DFT results

[PBEsol] cubic ZrC: total spin moment per formula unit = 0.00 μB
[HSE06] CsGdS2 (cesium gadolinium sulfide) [P63/mmc, hexagonal] (remark: other calculations of this phase find no net moment): total spin moment per formula unit = 7.0 μB
[r²SCAN] Ge4TeS3 [R3]: total spin moment per formula unit = 0.00 μB
[r²SCAN+U] LaCoInO5 (lanthanum cobalt indium oxide) [R-3, rhombohedral] (remark: the magnetic order is undecided): total spin moment per formula unit = 1.00 μB
[PBE+U] Co3Nb2O8 (cobalt niobium oxide) [C2/c, monoclinic]: total spin moment per formula unit = 0.00 μB
[PBE] Na3AlP2 (sodium aluminum phosphide) [Ibam, orthorhombic]: total spin moment per formula unit = 0.00 μB
[r²SCAN] Ni2VTe3 (nickel vanadium telluride) [P63/mmc, hexagonal] (remark: the magnetic order is undecided): total spin moment per formula unit = 0.00 μB
[PBEsol] AgMnSe2 (silver manganese selenide) [R3m, rhombohedral]: total spin moment per formula unit = 3.78 μB
[r²SCAN] intermetallic Nb5Ga13 [Cmmm, orthorhombic]: total spin moment per formula unit = 0.00 μB
[r²SCAN+rVV10] CsAcO2 (cesium actinium oxide) [P-3m1, trigonal]: total spin moment per formula unit = 0.00 μB
[r²SCAN] intermetallic Ba3Cd [Cmcm, orthorhombic]: total spin moment per formula unit = 0.78 μB
[r²SCAN] LiSbF6 [R-3]: total spin moment per formula unit = 0.00 μB
[rVV10+U] BiPCr2O6 [R3, rhombohedral] (remark: not the ground state): total spin moment per formula unit = 6.0 μB
[r²SCAN] intermetallic Ni2ZrSn [Fm-3m, cubic]: total spin moment per formula unit = 0.00 μB
[r²SCAN] Fe3AlH (iron aluminum hydride) [Pm-3m, cubic]: total spin moment per formula unit = 7.32 μB
[r²SCAN] intermetallic FeCo3Al2 [P-3m1, trigonal]: total spin moment per formula unit = 5.11 μB